Computed values

formula, space group, system, method, result
triclinic AlInZnTeSe3, P1, electron transport, r²SCAN + SOC, Seebeck coefficient at 900 K (doping 1e+18 per cm³) -475 μV/K; Seebeck coefficient at 900 K (doping 1e+19 per cm³) -287 μV/K; Seebeck coefficient at 900 K (doping 1e+20 per cm³) -161 μV/K; Seebeck coefficient at 900 K (doping 1e+21 per cm³) -95 μV/K
triclinic Na4P4O12·4H2O, P-1, electron transport, HSE06 + SOC, Seebeck coefficient at 900 K (doping 1e+18 per cm³) -557 μV/K; Seebeck coefficient at 900 K (doping 1e+19 per cm³) -360 μV/K; Seebeck coefficient at 900 K (doping 1e+20 per cm³) -174 μV/K
monoclinic CdMgS2, Cm, free holes, r²SCAN + SOC, Seebeck coefficient at 900 K (doping 1e+18 per cm³) 773 μV/K; Seebeck coefficient at 900 K (doping 1e+19 per cm³) 575 μV/K; Seebeck coefficient at 900 K (doping 1e+20 per cm³) 379 μV/K; Seebeck coefficient at 900 K (doping 1e+21 per cm³) 196 μV/K
trigonal MoSeS, P-3m1, electron transport, HSE06 + SOC, Seebeck coefficient at 900 K (doping 1e+18 per cm³) -748 μV/K; Seebeck coefficient at 900 K (doping 1e+19 per cm³) -559 μV/K; Seebeck coefficient at 900 K (doping 1e+20 per cm³) -362 μV/K; Seebeck coefficient at 900 K (doping 1e+21 per cm³) -175 μV/K